Computed values

| crystal | symmetry | system | functional | remark | net spin moment [Bohr magnetons per atom] |
|---|---|---|---|---|---|
| (100) SmSF surface | P4/nmm | 7.7 Å thick | DFT (PBEsol) | - | 1.67 |
| Ti4VPd3 | P4/mmm | (110) surface, 10.2 Å film | DFT (r2SCAN) | doubtful | 0.41 |
| CuGaO2 | P-4m2 | - | DFT (r2SCAN) | - | 0.00 |
| SnSi7 | P-43m | - | DFT (r2SCAN) | - | 0.00 |
| NpRu2RhB2 | Cmmm | - | DFT (r2SCAN) | - | 0.58 |
| Rb4MnCl6 | R-3c | - | r2SCAN+U+rVV10 | the magnetic order is undecided | 0.00 |
| (101) Zr3Mn2Zn surface | P4/mmm | 12.1 Å thick | GAM | - | 0.49 |
| Fe7Pd2 | P-3m1 | - | PBEsol+SOC | - | 2.17 |
| Cu2MoO4 | Pn-3m | - | hybrid DFT (HSE06) | - | 0.00 |
| Fe5(PO4)4 | P-1 | - | r2SCAN+U | - | 0.00 |
| UB4 | P4/mbm | - | optB88-vdW | - | 0.00 |
| Ba3Cd2Bi2Sb2 | C2/m | - | r2SCAN+rVV10 | - | 0.00 |
| CrFePt6 | P4/mmm | +1.6% biaxial strain in the (110) plane, other dimensions held | DFT (PBEsol) | - | 0.91 |
| Mg2BeN2 | I4/mmm | - | DFT (r2SCAN) | - | 0.00 |
| Ca2GeO4 | Pnma | - | PBE0 | - | 0.00 |
| BaGd2ZnO5 | Pnma | - | r2SCAN+rVV10 | in its own antiferromagnetic order | 0.00 |
| Rb2VBr4 | I4/mmm | - | r2SCAN+U+rVV10 | - | 0.00 |
| CaEuSb | I4/mmm | - | r2SCAN+rVV10 | - | 0.00 |
| β-CuAlO2 | - | - | r2SCAN+U | - | 0.00 |
| Na3Co2AlO6 | P-3m1 | - | r2SCAN+U | - | 0.00 |
| Pb2O3 | P21/c | - | DFT (r2SCAN) | - | 0.00 |
| Hg2Os2O7 pyrochlore | - | - | DFT (r2SCAN) | - | 0.00 |
| Ag2Sc2SF6 | Fd-3m | - | DFT (r2SCAN) | - | 0.00 |
| TaNiCuAl | F-43m | with the lattice vectors of TaIrCuAl | WC | - | 0.00 |